Computed values

CaEuBr4 [P2/m]
functional: r²SCAN+rVV10 shifted to the HSE06 gap
photon energy at which the direct absorption coefficient reaches 1 μm⁻¹: 3.37 eV
calculated E_onset − E_g: 0.04 eV
photon energy at which the direct absorption coefficient reaches 10 μm⁻¹: 7.67 eV
coefficient of direct absorption for 589 nm light: 0.00 per μm
η_max of an ideal 0.5 μm thick solar cell (direct transitions only): 1.9 %

chromium tin sulfide (CrSnS2) [C2/m]
functional: r2SCAN meta-GGA
Cr 3d electron count per atom (filled states): 4.7
mean energy of the filled chromium 3d states measured from the Fermi level: -2.24 eV
Sn 5s electron count per atom (filled states): 1.7
mean energy of the filled tin 5s states measured from the Fermi level: -6.44 eV
Sn 5p electron count per atom (filled states): 2.0
S 3p electron count per atom (filled states): 4.7

β-GeS2, absolute temperature 300 K
functional: r²SCAN+rVV10
lattice contribution to the thermal conductivity along a within one grain of size 100 nm: 1.3 W m-1 K-1
lattice thermal conductivity along the b axis within a single 100 nm grain: 1.3 W m-1 K-1
κ_L along c in a single 100 nm grain: 0.39 W m-1 K-1

rhodium gallium antimonide (RhGaSb) [F-43m]
functional: r2SCAN meta-GGA
distance between the nearest rhodium and gallium atoms: 2.65 Å
distance between the nearest rhodium and antimony atoms: 2.65 Å

wurtzite BP [P63mc]
functional: r2SCAN meta-GGA
mean phonon frequency ⟨ω⟩ for B atoms: 684 cm^-1
mean phonon frequency ⟨ω⟩ for P atoms: 416 cm^-1

silver cadmium gallium selenide (AgCd2GaSe4) [I-42m]
functional: HSE06 + spin-orbit coupling
intrinsic Seebeck coefficient at 900 K: -598 uV/K

Sn2OBrF [Cmme]
functional: r2SCAN meta-GGA
Sn 5s electron count per atom (filled states): 1.8
occupied Sn 5s band center relative to the valence band maximum: -4.38 eV
Sn 5p electron count per atom (filled states): 1.0
occupied Sn 5p band center relative to the valence band maximum: -3.69 eV
O 2p electron count per atom (filled states): 5.0
occupied O 2p band center relative to the valence band maximum: -4.07 eV

intermetallic BaIr2In2 [I4/mmm]
functional: r2SCAN meta-GGA
shear modulus G: 31.4 GPa
Young modulus: 85.3 GPa
ν: 0.36
density ρ: 10.6 g/cc
hydrostatic bulk modulus: 97.7 GPa
universal anisotropic index: 0.70

Al7P3As4 [R3m]
functional: r2SCAN meta-GGA
remark: without LO-TO splitting
highest optical phonon frequency at Γ: 462 cm^-1

YGe2NbO6 [Amm2], (010) face, 12.4 Å slab
functional: SOGGA
remark: doubtful: it includes the strain energy of another functional's geometry
surface energy σ: 0.58 J m⁻²

calcium cobalt silicide (CaCoSi) [P4/nmm], neutral missing Si atom (v_Si), Si-rich conditions
functional: r²SCAN+rVV10
formation energy before relaxation: 3.78 eV
ΔM_net: 0.0 μB

intermetallic Y7Rh3 [P63mc], substitutional Lu impurity at the Y site (Lu_Y) (site 1 of 3), 1 out of 28
functional: vdW-DF2
remark: doubtful: it includes the strain energy of another functional's geometry
ΔE_sub: 0.00 eV

NiP2O7 [P21], at 300 K
functional: r²SCAN+U
cubic-to-harmonic force ratio in percent at classical thermal displacements: 13
% of heat-carrying phonon scattering from 4ph processes: 24
percentage of lattice thermal conductivity from wave-like tunnelling: 8

intermetallic Ti2Co3RhSn2 [Pn-3m], (221) face
functional: r2SCAN meta-GGA
surface energy σ: 2.16 J m⁻²

intermetallic CoPd4Ga3 [Pbam]
functional: r2SCAN meta-GGA
maximum local magnetic moment: 1.70 μB
magnetization: 0.00 T
unsigned degree of spin polarisation at E_F: 0.00 %
E(lowest non-FM order) − E(FM): -22 meV per magnetic atom

SrGe(PO4)2 [C2/m], CB electrons
functional: r²SCAN + spin-orbit coupling
maximum PF/τ at 300 K with a Seebeck coefficient of at least 100 μV/K in magnitude: 3.5 ×10¹⁰ W/(m K² s)
maximum PF/τ at 600 K with a Seebeck coefficient of at least 100 μV/K in magnitude: 20 ×10¹⁰ W/(m K² s)